DFT results

Na₄SiGeS₄O₂ (space group Cm)
functional: GGA-PBE
cell volume: 509.6 Å³
number of formula units Z: 2

D03 Fe₃Ga
functional: r²SCAN
remark: doubtful
cell volume: 196.3 Å³
number of formula units Z: 4

PdSi₁₅C₁₆ (space group I4̄2m)
functional: r²SCAN
cell volume: 673.9 Å³
number of formula units Z: 2
volume per atom: 10.53 Å³

BAlP₂ (space group P4̄m2)
functional: GGA-PBEsol
cell volume: 62.73 Å³
number of atoms in the cell: 4

MnC₂O₆ (space group P2₁/c)
functional: PBE+D3(BJ)
cell volume: 252.5 Å³
number of atoms in the cell: 18
volume per atom: 14.03 Å³

GaZr₃N₅ (space group C2/m)
functional: r²SCAN
cell volume (36 atoms): 467.6 Å³

Sc3Cu4Si4 (space group Immm)
functional: r²SCAN
cell volume (Z = 2): 340.1 Å³

MgPb₃Se₂Te₂ (space group Cmmm)
functional: GGA-PBEsol
cell volume (16 atoms): 466.1 Å³
volume per atom: 29.13 Å³

Hf₆CoSe₂ (space group P6̄2m)
functional: DFT-LDA
cell volume: 159.3 Å³
number of formula units Z: 1

Fe₂CoMn (space group Cmcm)
functional: PET-OMat-S (machine-learned potential)
cell volume (Z = 4): 163.6 Å³
volume per atom: 10.22 Å³

LuCuSn (space group P63mc)
functional: HISS+SOC
cell volume (Z = 2): 123.6 Å³

Sc₅AsTe₅ (space group C2/m)
functional: GGA-PBEsol
cell volume: 553.8 Å³
number of atoms in the cell: 22

TiPo (space group P6₃/mmc)
functional: r²SCAN
cell volume: 104.8 Å³
number of formula units Z: 2

PdCuGa (space group I4mm)
functional: GGA-PBEsol
cell volume (6 atoms): 80.20 Å³
volume per atom: 13.37 Å³

YOsH6 (space group R-3m)
functional: SCAN+rVV10
cell volume (hexagonal axes): 199.7 Å³
number of atoms in the cell: 24

PtPb (space group P63/mmc)
functional: r²SCAN
cell volume (4 atoms): 89.40 Å³

Y₃Ir₂AgIn₃ (space group P6̄2m)
functional: GGA-PBEsol
cell volume (Z = 1): 189.2 Å³
volume per atom: 21.02 Å³

ZrVCu₂Ga₄ (space group P4mm)
functional: r²SCAN
cell volume (Z = 1): 121.3 Å³

AuAl₃P₂Te₂ (space group P4̄m2)
functional: r²SCAN+rVV10
cell volume (Z = 1): 198.0 Å³

Ca₂N (space group R3̄m)
functional: r²SCAN
cell volume (hexagonal axes, Z = 3): 215.3 Å³

CrTaO₄ (space group I4₁md)
functional: GGA-PBEsol
cell volume: 257.8 Å³
number of atoms in the cell: 24

AcBeThN₃ (space group P2₁/m)
functional: r²SCAN
cell volume: 192.6 Å³
number of formula units Z: 2

NaCaP (space group F4̄3m)
functional: DFT-LDA
cell volume (12 atoms): 296.4 Å³

ScInWO6 (space group P-31c)
functional: r²SCAN
cell volume (18 atoms): 214.7 Å³